DFT results

Q: What does r²SCAN give for rock-salt TaN?
A: The unit cell volume (8 atoms) is 85.20 Å³.